DFT results

formula, symmetry, theory, result
SnHg2GeSb3P, P1, PET-MAD-S 1.6 (machine-learned potential), unit-cell volume (8 atoms) 245.4 Å³; volume per atom 30.68 Å³
Sn2Ag3Li3, Pmm2, DFT (PBE), unit-cell volume 147.2 Å³; number of formula units Z 1; volume per atom 18.39 Å³